monoclinic Ge1 Ni1 O6 Tl2 in No. 12 was studied in r²SCAN+U, where its ΔE_f equals -1.2 eV atom⁻¹. Within r2SCAN, orthorhombic Mo1 Pd1 Pt1 in No. 44 is found to have a ΔE_f of -0.3 eV atom⁻¹. Within r2SCAN, tetragonal C4 Hg1 Mn1 N4 Se4 in No. 82 is found to have a ΔE_f of 0.1 eV atom⁻¹. Within HSE06, rhombohedral Al1 Cu1 S2 in No. 160 (remark: doubtful: it includes the strain energy of another functional's geometry) is found to have a ΔE_f of -0.8 eV atom⁻¹. Within r²SCAN+D3, LiMgPO4 in Pnma is found to have a ΔE_f of -2.8 eV atom⁻¹. Within AM05, Sn2Pb2CGe3 in Pmm2 (remark: doubtful: it includes the strain energy of another functional's geometry) is found to have a ΔE_f of 0.5 eV atom⁻¹. monoclinic Al1 Mg1 Sr1 in No. 12 was studied in r2SCAN, where its ΔE_f equals -0.2 eV atom⁻¹. orthorhombic Ge2 La7 Ru2 in No. 44 was studied in r2SCAN, where its ΔE_f equals -0.5 eV atom⁻¹. TiPt6Ge6 in P6/mmm was studied in r2SCAN, where its ΔE_f equals -0.2 eV atom⁻¹. Measurements on AlAs (F-43m) find a formation enthalpy of -116.3 kJ/mol (cubic, 298 K). zincblende AlAs in No. 216 was studied in r²SCAN+rVV10, where its ΔE_f equals -0.6 eV atom⁻¹. Within HSE06, tetragonal As1 Cs2 F5 in No. 107 is found to have a ΔE_f of -2.6 eV atom⁻¹. Within PET-OMat-S (machine-learned potential), tetragonal Cu1 Nb1 Ru2 in No. 123 is found to have a ΔE_f of -0.1 eV atom⁻¹. orthorhombic Ca3 S3 Sr1 Te1 in No. 38 was studied in r2SCAN, where its ΔE_f equals -2.3 eV atom⁻¹. rhombohedral Cr1 Lu3 Mg2 S8 in No. 166 was studied in r2SCAN, where its ΔE_f equals -1.9 eV atom⁻¹. Within r²SCAN+rVV10, monoclinic Br1 Cl6 Ru1 in No. 15 is found to have a ΔE_f of -0.5 eV atom⁻¹. K6Co2O5 in P42/mnm was studied in r²SCAN+U, where its ΔE_f equals -1.4 eV atom⁻¹. KInSe2 in I-42d was studied in PET-OMAD-S (machine-learned potential), where its ΔE_f equals -0.8 eV atom⁻¹. Within HSE06, ScHfIr2 in P4/mmm (remark: doubtful: it includes the strain energy of another functional's geometry) is found to have a ΔE_f of -1.1 eV atom⁻¹. rhombohedral Ba2 Li2 O6 Tc1 in No. 166 was studied in r2SCAN, where its ΔE_f equals -2.3 eV atom⁻¹. Within HSE06, Zn2AlO2N in Imm2 is found to have a ΔE_f of -1.5 eV atom⁻¹. Within PBEsol, triclinic Ag2 Hg1 S2 Se2 Sn1 in No. 1 (P1 ordered phase, 50% dissimilar pairs) is found to have a ΔE_f of -0.2 eV atom⁻¹. Within r2SCAN, monoclinic As2 In5 N1 P2 in No. 8 is found to have a ΔE_f of -0.2 eV atom⁻¹. trigonal Li2 Se2 Sr1 in No. 164 was studied in r2SCAN, where its ΔE_f equals -1.8 eV atom⁻¹. Within r2SCAN, orthorhombic Ag2 Ba5 O1 Pd1 in No. 36 is found to have a ΔE_f of -0.8 eV atom⁻¹. Within r2SCAN, monoclinic Ba1 Cu1 Se3 Sn1 in No. 11 is found to have a ΔE_f of -1.0 eV atom⁻¹. orthorhombic B1 Ga1 Rb2 S4 in No. 70 was studied in r²SCAN+rVV10, where its ΔE_f equals -1.1 eV atom⁻¹. orthorhombic As1 Ca1 H1 in No. 62 was studied in r2SCAN, where its ΔE_f equals -0.8 eV atom⁻¹. monoclinic O8 Sr2 Ti3 in No. 12 was studied in r2SCAN, where its ΔE_f equals -3.4 eV atom⁻¹. orthorhombic Pb2 S3 Sn2 Te1 in No. 38 was studied in vdW-DF3-opt2, where its ΔE_f equals -0.5 eV atom⁻¹. orthorhombic Cr1 Pd3 Rh5 in No. 44 was studied in SevenNet-l3i5 (machine-learned potential), where its ΔE_f equals 0.0 eV atom⁻¹. monoclinic Ir1 La1 O4 in No. 14 was studied in r2SCAN, where its ΔE_f equals -2.1 eV atom⁻¹. Within r2SCAN, ScPt3Ga2 in P63/mmc is found to have a ΔE_f of -1.0 eV atom⁻¹.